r2SCAN+U predicts that SrCuTe2O6 (C2/c) has a nearest-neighbour Te–O distance of 1.83 Å, a nearest-neighbour Cu–O distance of 1.93 Å and a nearest-neighbour Sr–O distance of 2.58 Å.

DFT (r2SCAN) gives Zn2Zr4N (Fd-3m) a nearest-neighbour Zr–N distance of 2.31 Å and a nearest-neighbour Zr–Zn distance of 2.73 Å.

DFT (r2SCAN) gives Ir6FeMg (P4/mmm) a nearest-neighbour Fe–Ir distance of 2.68 Å, an Ir–Ir nearest-neighbor distance of 2.68 Å and a nearest-neighbour Mg–Ir distance of 2.71 Å.

DFT (r2SCAN) predicts that NbLi6RbO6 (R-3m) has a nearest-neighbour Li–O distance of 1.94 Å, a nearest-neighbour Nb–O distance of 2.02 Å and a nearest-neighbour Rb–Li distance of 2.97 Å.

DFT (r2SCAN) gives GaCuRh2Y4 (P4/mmm) a nearest-neighbour Y–Cu distance of 2.99 Å, a nearest-neighbour Y–Rh distance of 2.99 Å and a nearest-neighbour Y–Ga distance of 3.02 Å.

r2SCAN+rVV10 gives Pb4SeBr6 (Imm2) a nearest-neighbour Pb–Se distance of 2.81 Å and a nearest-neighbour Pb–Br distance of 3.03 Å.

r2SCAN+rVV10 predicts that Np3Tl2KS8 (R3m) has a nearest-neighbour Np–S distance of 2.65 Å, a nearest-neighbour Tl–S distance of 2.90 Å and a nearest-neighbour K–S distance of 3.01 Å.

r2SCAN+rVV10 predicts that C26H36N2O6P2 (P-1) has a nearest-neighbour C–H distance of 1.08 Å, a C–C nearest-neighbor distance of 1.39 Å, a nearest-neighbour C–O distance of 1.45 Å, a nearest-neighbour C–N distance of 1.46 Å and a nearest-neighbour P–O distance of 1.47 Å.

DFT (r2SCAN) gives La4Ge2N (P2_1/m) a nearest-neighbour La–N distance of 2.32 Å and a nearest-neighbour La–Ge distance of 3.06 Å.

DFT (r2SCAN) gives ErTlRb2F6 (P2_1/c) a nearest-neighbour Er–F distance of 2.15 Å, a nearest-neighbour Tl–F distance of 2.70 Å and a nearest-neighbour Rb–F distance of 2.79 Å.

DFT (r2SCAN) gives Pt4PdTa (C2/m) a nearest-neighbour Ta–Pt distance of 2.73 Å, a Pt–Pt nearest-neighbor distance of 2.76 Å and a nearest-neighbour Pd–Pt distance of 2.77 Å.

r2SCAN+rVV10 gives TiCr2Rb2Te6 (C2/m) a nearest-neighbour Cr–Te distance of 2.75 Å, a nearest-neighbour Ti–Te distance of 2.78 Å and a nearest-neighbour Rb–Te distance of 3.60 Å.

DFT (r2SCAN) predicts that Pr3InO (Pm-3m) has a nearest-neighbour Pr–O distance of 2.51 Å and a nearest-neighbour Pr–In distance of 3.55 Å.

r2SCAN+U gives double perovskite PtNiLa2O6 a nearest-neighbour Pt–O distance of 2.03 Å, a nearest-neighbour Ni–O distance of 2.05 Å and a nearest-neighbour La–O distance of 2.39 Å.

r2SCAN+U gives SrCoP2O8 (C2/m) a nearest-neighbour P–O distance of 1.51 Å, a nearest-neighbour Co–O distance of 1.81 Å and a nearest-neighbour Sr–O distance of 2.58 Å.

r2SCAN+U gives VNb3Mn2O12 (Pc) a nearest-neighbour V–O distance of 1.66 Å, a nearest-neighbour Nb–O distance of 1.81 Å and a nearest-neighbour Mn–O distance of 2.11 Å.

DFT (r2SCAN) predicts that BaAg4Si2 (Cmmm) has a Si–Si nearest-neighbor distance of 2.44 Å, a nearest-neighbour Ag–Si distance of 2.63 Å and a nearest-neighbour Ba–Ag distance of 3.39 Å.

DFT (r2SCAN) predicts that BaSrGa2Ge2 (P-3m1) has a nearest-neighbour Ga–Ge distance of 2.51 Å, a nearest-neighbour Sr–Ge distance of 3.29 Å and a nearest-neighbour Ba–Ga distance of 3.41 Å.

DFT (r2SCAN) predicts that TiMo8 (C2/m) has a Mo–Mo nearest-neighbor distance of 2.71 Å and a nearest-neighbour Ti–Mo distance of 2.73 Å.

DFT (r2SCAN) gives AlNb3C (Cmcm) a nearest-neighbour Nb–C distance of 2.19 Å and a nearest-neighbour Nb–Al distance of 2.71 Å.

DFT (r2SCAN) predicts that AgPd9Y2 (P4/mmm) has a nearest-neighbour Pd–Ag distance of 2.81 Å, a Pd–Pd nearest-neighbor distance of 2.81 Å and a nearest-neighbour Y–Pd distance of 2.87 Å.

DFT (r2SCAN) gives AlGaLa (Pnma) a nearest-neighbour Ga–Al distance of 2.62 Å and a nearest-neighbour La–Ga distance of 3.21 Å.

r2SCAN+rVV10 gives Al2SrBa2As4 (C2/m) a nearest-neighbour Al–As distance of 2.40 Å, a nearest-neighbour Sr–As distance of 3.08 Å and a nearest-neighbour Ba–As distance of 3.29 Å.

r2SCAN+rVV10 predicts that AuLaSrTeSe2 (Cmcm) has a nearest-neighbour Au–Se distance of 2.63 Å, a nearest-neighbour Au–Te distance of 2.79 Å, a nearest-neighbour La–Se distance of 3.03 Å and a nearest-neighbour Sr–Se distance of 3.19 Å.

DFT (r2SCAN) predicts that AlCuNb (I4mm) has a nearest-neighbour Cu–Al distance of 2.51 Å and a nearest-neighbour Nb–Cu distance of 2.76 Å.

r2SCAN+rVV10 predicts that C12H9ClN4O6 (P2_1) has a nearest-neighbour H–N distance of 1.01 Å, a nearest-neighbour H–O distance of 1.05 Å, a nearest-neighbour C–H distance of 1.08 Å, a nearest-neighbour C–O distance of 1.22 Å, a nearest-neighbour O–N distance of 1.22 Å and a nearest-neighbour C–N distance of 1.33 Å.

r2SCAN+rVV10 gives Li3PaI7 (Cm) a nearest-neighbour Li–I distance of 2.66 Å and a nearest-neighbour Pa–I distance of 2.99 Å.

r2SCAN+U gives steedeite (Mn2NaH2Si3BO11) a nearest-neighbour H–O distance of 0.97 Å, a nearest-neighbour B–O distance of 1.44 Å, a nearest-neighbour Si–O distance of 1.60 Å, a nearest-neighbour Mn–O distance of 2.15 Å and a nearest-neighbour Na–O distance of 2.31 Å.

DFT (r2SCAN) predicts that BaAlSn2 (Cmcm) has a nearest-neighbour Al–Sn distance of 2.70 Å and a nearest-neighbour Ba–Sn distance of 3.71 Å.

DFT (r2SCAN) gives ZrMgN2 (Pnma) a nearest-neighbour Zr–N distance of 2.09 Å and a nearest-neighbour Mg–N distance of 2.12 Å.

DFT (r2SCAN) gives Ba2ScPt7As3 (I-4m2) a nearest-neighbour Pt–As distance of 2.49 Å, a Pt–Pt nearest-neighbor distance of 2.81 Å, a nearest-neighbour Sc–Pt distance of 2.81 Å and a nearest-neighbour Ba–Pt distance of 3.23 Å.

r2SCAN+rVV10 gives KFrPo4 (P4/mmm) a Po–Po nearest-neighbor distance of 3.31 Å, a nearest-neighbour K–Po distance of 3.68 Å and a nearest-neighbour Fr–Po distance of 4.03 Å.